Simulation summary

orthorhombic MnCoGe | DFT (r2SCAN) | abs(P(E<sub>F</sub>)) 84 %